{"formula": "C12H28N6NiS2", "sg": "#2", "xc": "r2SCAN+rVV10 shifted to the HSE06 gap", "refractive index at 589 nm (at 31° from b)": 1.61, "refractive index at 589 nm (at 56° from c)": 1.63, "refractive index at 589 nm (at 35° from c)": 1.86}
{"formula": "Cr5HfP3", "sg": "#11", "xc": "r2SCAN", "electrons per atom (filled shells, Hf 5d)": 3.1, "band centre from the Fermi level (filled shells, Hf 5d) [eV]": -3.36, "electrons per atom (filled shells, Cr 3d)": 5.2, "band centre from the Fermi level (filled shells, Cr 3d) [eV]": -2.48, "electrons per atom (filled shells, P 3p)": 3.7, "band centre from the Fermi level (filled shells, P 3p) [eV]": -5.21}
{"formula": "AuGdEuTe3", "sg": "#11", "xc": "r2SCAN+rVV10", "mean Bader basin volume (Eu) [Å³]": 21.6, "mean Bader basin volume (Gd) [Å³]": 18.2, "mean Bader basin volume (Au) [Å³]": 24.1, "mean Bader basin volume (Te) [Å³]": 39.2}
{"formula": "Sn3GeO5", "sg": "P21", "case": "interstitial H", "xc": "r2SCAN, against HSE06's band edges", "defect's donor level, below the conduction-band bottom [eV]": 1.27, "defect's acceptor level, above the valence-band top [eV]": 1.06, "defect's deepest level, from the nearer band edge [eV]": 1.06, "formation energy of interstitial H⁺ at the valence-band top, from H2 gas [eV]": 0.39}
{"formula": "UCs3Se4", "sg": "#13", "xc": "r2SCAN+rVV10", "mean Bader basin volume (Cs) [Å³]": 40.5, "mean Bader basin volume (U) [Å³]": 20.4, "mean Bader basin volume (Se) [Å³]": 40.5}
{"formula": "pyrochlore-type Zr2La2O7", "xc": "r2SCAN", "mean electron mass [electron masses]": 1.50}
{"formula": "SrCaN4", "sg": "C2", "case": "-1% uniaxial strain along [010]", "xc": "PBEsol", "remark": "without LO-TO splitting", "top optical phonon [cm⁻¹]": 1592}
{"formula": "(001) Al2Sr3O6 surface", "sg": "#139", "xc": "r2SCAN", "surface energy [J/m²]": 0.70}
{"formula": "SnAu2P2", "sg": "#63", "xc": "r2SCAN", "nearest neighbours (P–P) [Å]": 2.19, "nearest neighbours (Au–P) [Å]": 2.33, "nearest neighbours (Au–Sn) [Å]": 2.83}
{"formula": "Mn3Co4Ge", "sg": "I4/mmm", "xc": "r2SCAN", "permittivity at 633 nm (ε2)": 11}
{"formula": "Ta2RuNiSi2", "sg": "R3m", "case": "(11-20) surface, 6.1 Å film", "xc": "MACE-MPA-0 (machine-learned potential)", "surface energy [J/m²]": 2.07}
{"formula": "orthorhombic InSbS3(001)/trigonal ZrS2(0001) interface", "xc": "r2SCAN+rVV10 with HSE06 band edges", "valence offset (film less substrate) [eV]": 0.30, "conduction offset (film less substrate) [eV]": 0.78}
{"formula": "LiAlI4", "sg": "I-4", "case": "-1.5% biaxial strain in the (100) plane", "xc": "r2SCAN+D3(BJ)-ATM", "volume [Å³ per atom]": 38.5}
{"formula": "Ni2Fe2Mn", "sg": "#123", "xc": "PBEsol", "remark": "doubtful: it relaxed to a cell whose proportions differ from the given one's by over 8%", "lowest optical phonon at the zone centre (negative if imaginary) [cm⁻¹]": 74.62}
{"formula": "WNbSrBaO6", "sg": "#216", "xc": "r2SCAN+U", "volume [Å³ per atom]": 13.6}
{"formula": "Sn6Fe6La", "sg": "#191", "xc": "r2SCAN", "nearest neighbours (Fe–Fe) [Å]": 2.75, "nearest neighbours (Fe–Sn) [Å]": 2.75, "nearest neighbours (Sn–Sn) [Å]": 2.88, "nearest neighbours (La–Sn) [Å]": 3.10}